First-principles data

crystal, symmetry, functional, remark, result
hexagonal Cu2Au3Zr3, P-62m, PBEsol, -, unit-cell volume 140.4 Å³; number of formula units Z 1
cubic GaCuPdIr, F-43m, PET-OMAD-S (machine-learned potential), -, unit-cell volume 212.7 Å³; number of atoms in the cell 16; volume per atom 13.29 Å³
hexagonal ZnPtZr, P-62m, r2SCAN, -, cell volume V 156.5 Å³; number of atoms in the cell 9
Fe6PdPt, P4/mmm, PET-OMat-S (machine-learned potential), -, cell volume V (8 atoms) 103.8 Å³; volume per atom 12.98 Å³
rhombohedral TaGaBa2O6, R-3m, r2SCAN, -, unit-cell volume (hexagonal axes) 829.2 Å³; number of formula units Z 6
langbeinite-type Tl2Cd2S3O12, -, PBE, -, cell volume 1192 Å³; number of atoms in the cell 76
rhombohedral HfScN2, R-3m, PET-MAD-S 1.6 (machine-learned potential), -, unit cell volume (hexagonal axes) 138.0 Å³; number of atoms in the cell 12; volume per atom 11.50 Å³
monoclinic AlScO3, P2_1/m, optB88-vdW, -, unit cell volume (10 atoms) 121.8 Å³; volume per atom 12.18 Å³
monoclinic SnMg2Ge3O6, Cm, PBEsol, -, cell volume V 357.9 Å³; number of formula units Z 2; volume per atom 14.91 Å³
orthorhombic ZrSc2Y2P3, Imm2, r2SCAN+rVV10, -, cell volume V (Z = 4) 654.4 Å³; volume per atom 20.45 Å³
Hf2SnO6, P-3m1, SevenNet-l3i5 (machine-learned potential), -, conventional cell volume 99.93 Å³; number of formula units Z 1; volume per atom 11.10 Å³
delafossite CuYO2, R-3m, PBEsol, -, unit cell volume (hexagonal axes) 180.6 Å³; number of atoms in the cell 12
trigonal MoSeTe, P-3m1, rev-vdW-DF2, -, unit cell volume (Z = 2) 137.4 Å³; volume per atom 22.89 Å³
cubic GaIn3P4, P-43m, PBE, -, conventional cell volume 202.6 Å³; number of formula units Z 1
RbCuC2, P4/mmm, r2SCAN+D3(BJ), -, unit cell volume 97.52 Å³; number of atoms in the cell 4; volume per atom 24.38 Å³
rhombohedral GaW2C, R3m, PBEsol, -, "unit-cell volume (hexagonal axes, 12 atoms) 155.4 Å³"
rhombohedral NiBa2SbO6, R-3m, r2SCAN, -, "unit cell volume (hexagonal axes, 60 atoms) 842.4 Å³"
MnFeCo2, I-4m2, PBE, not the ground state, unit cell volume 85.01 Å³; number of atoms in the cell 8
monoclinic Bi4SI2, C2/m, r2SCAN+D4, -, unit cell volume (14 atoms) 514.1 Å³
orthorhombic AlO2H, Cmc2_1, r2SCAN, -, cell volume V (16 atoms) 127.7 Å³
CuAu-ordered Ga2PAs, P-4m2, PET-MAD-S 1.6 (machine-learned potential), -, volume of the unit cell 86.00 Å³; number of atoms in the cell 4
ThTiO4, I41/a, r2SCAN, -, unit-cell volume (Z = 4) 314.2 Å³
rhombohedral U3AgK3S8, R-3m, r2SCAN+rVV10, -, conventional cell volume (hexagonal axes) 1212 Å³; number of atoms in the cell 45
monoclinic BiNaO2, C2/c, PET-OMAD-S (machine-learned potential), -, volume of the unit cell 244.0 Å³; number of formula units Z 4; volume per atom 15.25 Å³